Calculated properties

crystal; symmetry; theory; remark; result
Ag1 Be3 Cu5 Os1; P4mm; LDA; -; net magnetic moment 0.00 μB per formula unit
Hf1 O6 Sn2; Pmma; HSE06; -; magnetic moment per formula unit 0.00 μB
molybdenum(IV) oxide (MoO₂); Fm3̄m; r2SCAN; -; magnetic moment per formula unit 2.00 μB
Li2MnOF3; C2/m; r2SCAN+U; the magnetic order is undecided; total magnetic moment 4.00 μB/formula unit
Na2 S4 Si1 Zn1; I4̄; HSE06; -; net magnetic moment 0.00 μB/formula unit
Cd1 Ir2 Mg1 O12 Sr6; R32; HSE06; another spin order may be lower; magnetic moment 2.00 μB/formula unit
diiron phosphide (Fe₂P); Pnma; vdW-DF-C09; -; net magnetic moment 1.53 μB/formula unit
Fe2 Sb1 Zr1; P6₃/mmc; AM05; not the ground state; magnetic moment 2.19 μB/formula unit
BaZn2Sb2; Pnma; r2SCAN+D3; -; total magnetic moment 0.00 μB per formula unit
Ca1 Hf3 O7; R3̄m; r2SCAN; -; magnetic moment per formula unit 0.00 μB
trimanganese silicide (Mn₃Si); Pm3̄n; LDA; other calculations of this phase find no net moment; total spin moment 1.03 μB per formula unit
Fe1 Ni1 Re1; P3m1; PBEsol; not the ground state; total spin moment 1.87 μB per formula unit
Mn3 Sn1; P6₃/mmc; PBE; other calculations of this phase find no net moment; total spin moment 5.20 μB/formula unit
Al3 B1 Sr1; P1̄; r2SCAN; -; magnetic moment 0.00 μB per formula unit
IrO2; Pa-3; r2SCAN; -; magnetic moment per formula unit 0.6 μB
Mn5 Si1; Cmmm; vdW-DF-cx; -; net moment per formula unit 3.03 μB
MoSbF6; P3; PBEsol; not the ground state; magnetic moment 3.00 μB per formula unit
Ag4 Cr3 Mn3 O12; F222; PBE+U; another spin order may be lower; magnetic moment 22.09 μB per formula unit
I7 Mn1 Na1 Ti1; P6₃mc; PBE; -; total spin moment 0.00 μB/formula unit
Ca1 Fe2 O5 Sr1; C2; r2SCAN+U; -; total magnetic moment 0.00 μB/formula unit
Ca2 Ge1 Hg1; Fm3̄m; r2SCAN; -; magnetic moment per formula unit 0.00 μB
Ca2MgHgS4; P-3m1; r2SCAN; -; total magnetic moment per formula unit 0.00 μB
Co1 Fe1 Ni1 Re1; Pmmm; PBE; not the ground state; total magnetization 1.14 μB per formula unit
Li1 O6 W1 Y1 Yb1; P2₁; r2SCAN; -; magnetic moment per formula unit 0.00 μB